Calculated properties

According to DFT-PBE, B4AlSb5 (space group Imm2) has a volume of the conventional unit cell (20 atoms) of 409.7 Å³.

According to DFT-r2SCAN, SrNiSi2 (strontium nickel silicide) (space group R-3m) has a volume of the conventional unit cell (hexagonal axes, Z = 3) of 227.2 Å³ and a volume per atom of 18.93 Å³.

According to r²SCAN+SOC, intermetallic Mg6RhAg2 (space group P-3m1) has a volume of the conventional unit cell (Z = 1) of 165.0 Å³.

At the DFT-PBEsol level, intermetallic Mo2Cu3 (space group P4/nmm) shows a volume of the conventional unit cell (10 atoms) of 129.7 Å³ and a volume per atom of 12.97 Å³.

At the DFT-r2SCAN level, NdZn2Si2 (neodymium zinc silicide) (space group I4/mmm) shows a volume of the conventional unit cell of 180.5 Å³ and a number of formula units Z of 2.

According to DFT-r2SCAN, ThZr2N (thorium zirconium nitride) (space group Cmmm) has a volume of the conventional unit cell (8 atoms) of 165.0 Å³.

At the AM05 level, thortveitite-type Mn2P2O7 (space group C2/m) shows a volume of the conventional unit cell of 250.2 Å³ and a number of formula units Z of 2.

According to WC, WPt5 (space group P-62m) has a volume of the conventional unit cell of 90.59 Å³ and a number of formula units Z of 1.

At the PET-MAD-S 1.6 (machine-learned potential) level, MgGeP2 (space group R3m) shows a volume of the conventional unit cell (hexagonal axes, 12 atoms) of 271.7 Å³.

According to MACE-MPA-0 (machine-learned potential), Sn3Ti3CoSeS (space group P-6) has a volume of the conventional unit cell of 167.9 Å³ and a number of atoms in the cell of 9.

At the MACE-MPA-0 (machine-learned potential) level, Ba4SiGeO8 (space group Pm) shows a volume of the conventional unit cell of 267.1 Å³, a number of formula units Z of 1 and a volume per atom of 19.08 Å³.

At the rVV10 level, intermetallic Mg4GaSn (space group P4/mmm) shows a volume of the conventional unit cell of 149.4 Å³, a number of formula units Z of 1 and a volume per atom of 24.90 Å³.

At the r²SCAN+rVV10 level, MgGa(BO3)(CO3) (space group P2/c) shows a volume of the conventional unit cell (20 atoms) of 176.2 Å³.

According to DFT-r2SCAN, ScRhP (scandium rhodium phosphide) (space group Pnma) has a volume of the conventional unit cell (Z = 4) of 181.0 Å³.

According to DFT-r2SCAN, Pb3HgSTe3 (space group Pm) has a volume of the conventional unit cell of 302.9 Å³ and a number of atoms in the cell of 8.

At the DFT-r2SCAN level, intermetallic Ni3Sn4 (space group C2/m) shows a volume of the conventional unit cell (Z = 2) of 249.1 Å³.

At the DFT-r2SCAN level, intermetallic ZrPtAl (space group P-62m) shows a volume of the conventional unit cell (9 atoms) of 159.4 Å³.

According to DFT-r2SCAN, LaB2C (space group R-3m) has a volume of the conventional unit cell (hexagonal axes) of 466.6 Å³, a number of atoms in the cell of 36 and a volume per atom of 12.96 Å³.

At the HISS level, LaB6 (space group Pm-3m) shows a volume of the conventional unit cell (7 atoms) of 70.42 Å³.

At the DFT-r2SCAN level, Cs2SnH2Cl4 (space group C2/m) shows a volume of the conventional unit cell of 539.6 Å³, a number of formula units Z of 2 and a volume per atom of 29.98 Å³.

At the r²SCAN+rVV10 level, GeSi2Te5 (space group P-1) shows a volume of the conventional unit cell of 530.2 Å³ and a number of formula units Z of 2.

At the DFT-r2SCAN level, KC3ON4H (space group P2_1/c) shows a volume of the conventional unit cell of 473.6 Å³ and a number of formula units Z of 4.

According to DFT-HSE06, Ca2CoO4 (calcium cobalt oxide) (space group P2_1/c) has a volume of the conventional unit cell of 367.9 Å³ and a number of formula units Z of 4.

At the DFT-PBEsol level, AgCdHgBSe4 (space group I-4) shows a volume of the conventional unit cell of 374.4 Å³, a number of atoms in the cell of 16 and a volume per atom of 23.40 Å³.

According to r²SCAN+rVV10, MnZr3N5 (space group P21/c) has a volume of the conventional unit cell (Z = 4) of 461.9 Å³.

According to MS-B86bl, CaIrFeGe2 (calcium iridium iron germanide) (space group I-4m2) (remark: doubtful) has a volume of the conventional unit cell (10 atoms) of 174.0 Å³ and a volume per atom of 17.40 Å³.

According to r²SCAN+rVV10, MgMn2As2 (magnesium manganese arsenide) (space group P4_2/nmc) has a volume of the conventional unit cell of 214.4 Å³ and a number of formula units Z of 2.

At the PET-OMat-S (machine-learned potential) level, intermetallic TaNbMoMn (space group P4mm) shows a volume of the conventional unit cell of 62.89 Å³ and a number of formula units Z of 1.

At the DFT-r2SCAN level, Ta4Re3Si (tantalum rhenium silicide) (space group I4/mcm) shows a volume of the conventional unit cell of 515.5 Å³ and a number of atoms in the cell of 32.

According to DFT-PBEsol, SrPtGe3 (space group I4mm) has a volume of the conventional unit cell (10 atoms) of 202.8 Å³ and a volume per atom of 20.28 Å³.

According to vdW-DF2, CdZnO2 (cadmium zinc oxide) (space group P3m1) has a volume of the conventional unit cell of 124.3 Å³, a number of formula units Z of 2 and a volume per atom of 15.54 Å³.

At the DFT-PBE level, phenacite-type Ge3N4 shows a volume of the conventional unit cell of 178.1 Å³, a number of atoms in the cell of 14 and a volume per atom of 12.72 Å³.